Q: What does r2SCAN meta-GGA give for Nb5Pd [P4/mmm]?
A: The formation energy from the elements is -0.08 eV atom⁻¹.

Q: What does r2SCAN meta-GGA give for VFePd4 [#123]?
A: The formation energy from the elements is -0.22 eV atom⁻¹.

Task: estimate the DFT (PBEsol) result for MgLa4Ga [#123].
Answer: formation energy from the elements -0.20 eV atom⁻¹

Task: estimate the RPA@r2SCAN result for Nb3P2 [#127].
Answer: formation energy from the elements -0.82 eV atom⁻¹

Q: What does r2SCAN meta-GGA give for ordered Ag2Te0.75Se0.25 [#1]?
A: The formation energy from the elements is -0.09 eV atom⁻¹.

Task: estimate the r2SCAN meta-GGA result for SrY3In2 [#26].
Answer: formation energy from the elements -0.44 eV atom⁻¹

Q: What does DFT (PBEsol) give for Ti2V2Mn [I4/mmm]?
A: The formation energy from the elements is -0.10 eV atom⁻¹.

Task: estimate the r2SCAN+rVV10 result for Ba3Ag2Zn2Sb4 [#164].
Answer: formation energy from the elements -0.77 eV atom⁻¹

Task: estimate the r2SCAN+rVV10 result for Th2BTe [#166].
Answer: formation energy from the elements -0.86 eV atom⁻¹

Q: What does r2SCAN+rVV10 give for Cs2GeO2Se [#2]?
A: The formation energy from the elements is -1.67 eV atom⁻¹.

Q: What does HSE06 hybrid DFT give for K2MgH4 [#139]?
A: The formation energy from the elements is -0.29 eV atom⁻¹.

Task: estimate the r2SCAN meta-GGA result for Y6P5Bi [#12].
Answer: formation energy from the elements -1.72 eV atom⁻¹

Task: estimate the r2SCAN meta-GGA result for antifluorite potassium oxide [#225].
Answer: formation energy from the elements -1.17 eV atom⁻¹
In the lab, it shows a formation enthalpy of -1.249 eV/atom (298 K).

Q: What does r2SCAN+U give for LiPbWF8 [I-4]?
A: The formation energy from the elements is -2.80 eV atom⁻¹.

Q: What does DFT (PBEsol) give for Pb2MgSbAs [Cmc21]?
A: The formation energy from the elements is -0.13 eV atom⁻¹.

Q: What does r2SCAN meta-GGA give for CaAg4Zn8 [#139]?
A: The formation energy from the elements is -0.09 eV atom⁻¹.

Task: estimate the r2SCAN meta-GGA result for CdZnSSe [P63mc].
Answer: formation energy from the elements -0.84 eV atom⁻¹

Task: estimate the r2SCAN meta-GGA result for Ti2TaSb [#40].
Answer: formation energy from the elements -0.33 eV atom⁻¹

Q: What does r2SCAN+rVV10 give for AcBiOSe2 [P4/nmm]?
A: The formation energy from the elements is -1.93 eV atom⁻¹.

Task: estimate the r2SCAN+rVV10 result for B5C6N5 [#8].
Answer: formation energy from the elements -0.83 eV atom⁻¹

Q: What does r2SCAN+rVV10 give for Sr2AuAs [R-3m]?
A: The formation energy from the elements is -1.03 eV atom⁻¹.

Q: What does HSE06 hybrid DFT give for L12 VRh3 (remark: doubtful: it includes the strain energy of another functional's geometry)?
A: The formation energy from the elements is -0.50 eV atom⁻¹.

Task: estimate the AM05 result for Zr4Ta3TiGe4 [I-42m].
Answer: formation energy from the elements -0.71 eV atom⁻¹

Q: What does r2SCAN meta-GGA give for CsOsF8 [#129]?
A: The formation energy from the elements is -2.10 eV atom⁻¹.